Simulation summary

At the r2SCAN+rVV10 with HSE06 band edges level, interstitial Te in rock-salt PbTe (Fm-3m) (in the growth that favours it most) (remark: further charges may be stable) shows a defect formation enthalpy with the Fermi energy at midgap of 2.23 eV. At the r2SCAN+rVV10 with HSE06 band edges level, H_i in monoclinic BiInS3 (P2_1/m, no. 11) (in the growth environment that most promotes this defect) shows a defect formation enthalpy with the Fermi energy at midgap of 0.85 eV. According to r2SCAN with HSE06 band edges, N on O's site in BaZr(BO3)2 (R-3) (in the growth that favours it most) has a defect formation enthalpy with the Fermi energy at midgap of 2.01 eV. At the r2SCAN with HSE06 band edges level, H_i in rhombohedral rhodium trifluoride (R-3c, no. 167) (in the growth environment that most promotes this defect) shows a defect formation enthalpy with the Fermi energy at midgap of 1.22 eV. At the r2SCAN+rVV10 with HSE06 band edges level, Pb_Bi in orthorhombic La4Bi2S9 (Pnma, no. 62) (growth environment most conducive to this defect, lattice site 4c (0.43, 0.25, 0.44)) (remark: further charges may be stable) shows a defect formation enthalpy with the Fermi energy at midgap of 0.40 eV. At the r2SCAN with HSE06 band edges level, F_S in monoclinic Ag2Ga2TeS3 (C2, no. 5) (growth environment most conducive to this defect, lattice site 4c (0.25, 0.71, 0.7)) shows a defect formation enthalpy with the Fermi energy at midgap of 0.99 eV. According to r2SCAN+rVV10 with HSE06 band edges, V on Ga's site in Ag2GaAlTe4 (I-4) (in the growth that favours it most) has a defect formation enthalpy with the Fermi energy at midgap of 0.82 eV. At the r2SCAN with HSE06 band edges level, C_N in wurtsalt ZnZrN2 (P3m1, no. 156) (Wyckoff site 1c, x = 2/3, y = 1/3, z = 0.19, in equilibrium with the competing phases the host would decompose into) (remark: further charges may be stable) shows a defect formation enthalpy with the Fermi energy at midgap of 1.95 eV. At the r2SCAN+rVV10 with HSE06 band edges level, Sb_Se in tetragonal Ga4SnSb2Se (I-42m, no. 121) (in the growth environment that most promotes this defect) shows a defect formation enthalpy with the Fermi energy at midgap of -0.09 eV. At the r2SCAN with HSE06 band edges level, O_i in triclinic silver dimolybdate (atomic chemical potentials pinned by the products of host decomposition) shows a defect formation enthalpy with the Fermi energy at midgap of 1.86 eV. At the r2SCAN with HSE06 band edges level, Si_N in hexagonal magnesium imide (P6/m, no. 175) (Wyckoff site 6k, x = 0.08, y = 0.35, z = 0.5, equilibrated with the competing phases the host would decompose into) (remark: further charges may be stable) shows a defect formation enthalpy with the Fermi energy at midgap of 5.71 eV. At the r2SCAN+rVV10 with HSE06 band edges level, Vac_Ba in monoclinic Ba3SnP3 (P2_1/c, no. 14) (4e site, x = 0.23, y = 0.57, z = 0.2, in the growth limit that most favours the defect) (remark: further charges may be stable) shows a defect formation enthalpy with the Fermi energy at midgap of 0.78 eV. At the r2SCAN with HSE06 band edges level, P_S in orthorhombic lithium orthothioborate (Pnma, no. 62) (growth environment most conducive to this defect, lattice site 4c (0.3, 0.25, 0.16)) shows a defect formation enthalpy with the Fermi energy at midgap of 2.61 eV. At the r2SCAN with HSE06 band edges level, Vac_S in tetragonal Ag2GaAlS4 (I-4, no. 82) (in the growth environment that most promotes this defect) shows a defect formation enthalpy with the Fermi energy at midgap of 1.87 eV. At the r2SCAN+rVV10 with HSE06 band edges level, Vac_Se in triclinic arsenic triselenide (P-1, no. 2) (2i, frac. coords. 0.32 0.78 0.89, growth conditions minimizing the defect's E_form) (remark: further charges may be stable; From another starting structure this defect rearranged the whole cell, so a lower form exists, its energies are upper limits, and its levels may be wrong) shows a defect formation enthalpy with the Fermi energy at midgap of 0.75 eV. According to r2SCAN with HSE06 band edges, Al_B in tetragonal Cu2AlBS4 (I-4, no. 82) (in the growth environment that most promotes this defect) has a defect formation enthalpy with the Fermi energy at midgap of 0.30 eV.